First-principles data

| Formula | Symmetry | Functional | Result |
|---|---|---|---|
| monoclinic strontium lanthanum manganese oxide (Sr₂LaMn₃O₉) | No. 15 | HSE | sizes of the largest moments within atomic spheres (Mn) 3.06 μB |
| rhombohedral bismuth iron indium oxide (BiFe₂InO₆) | No. 146 | HSE | sizes of the largest moments within atomic spheres (Fe) 3.99 μB |
| rhombohedral NiTi₂(PO₄)₃ | No. 167 | HSE | sizes of the largest moments within atomic spheres (Ni) 1.78 μB; sizes of the largest moments within atomic spheres (Ti) 0.36 μB |
| Mn2Ti3V(PO4)6 | P1 | HSE | sizes of the largest moments within atomic spheres (Mn) 4.37 μB; sizes of the largest moments within atomic spheres (V) 1.53 μB; sizes of the largest moments within atomic spheres (Ti) 0.69 μB |